Computed values

When the V-Fe-W compound V₄Fe₃W (Im3̄m, cubic) is calculated with PBEsol+SOC (remark: another spin order may be lower), the magnetic moment is 1.86 μB/formula unit. When Sr15Cu8CdO24 (C2) is calculated with r2SCAN+U, the magnetic moment is 0.00 μB/formula unit. When sodium calcium vanadium fluoride (NaCaVF₅) (Pmc2₁, orthorhombic) is calculated with r2SCAN+U, the magnetic moment is 0.00 μB/formula unit. We ran r2SCAN on the Dy-Mg-Ni compound DyMgNi₄ (F4̄3m, cubic) (remark: 4f moments left out; the magnetic order is undecided) and found that its magnetic moment is 0.23 μB/formula unit. When MnSbS3 (C2/m) is calculated with LDA, the magnetic moment is 0.00 μB/formula unit. When cesium copper sulfide (CsCu₃S₃) (Pm3̄n, cubic) is calculated with r2SCAN, the magnetic moment is 0.00 μB/formula unit. When Eu₂H₃I (P3̄m1, trigonal) is calculated with r2SCAN, the magnetic moment is 14.00 μB/formula unit. When potassium palladium sulfide (KPdS₂) (C2/m, monoclinic) is calculated with r2SCAN, the magnetic moment is 0.00 μB/formula unit. When RbSbSe₂ (P1̄, triclinic) is calculated with r2SCAN+rVV10, the magnetic moment is 0.00 μB/formula unit. When BaUSi₂O₈ (Cmcm, orthorhombic) is calculated with r2SCAN, the magnetic moment is 0.00 μB/formula unit. We ran r2SCAN on the Zr-Mo-Mn-Ru compound ZrMoMn₂Ru₄ (R3̄m, rhombohedral) (remark: another spin order may be lower) and found that its magnetic moment is 8.31 μB/formula unit. When SrVTeO₆ (P312, trigonal) is calculated with r2SCAN, the magnetic moment is 0.00 μB/formula unit.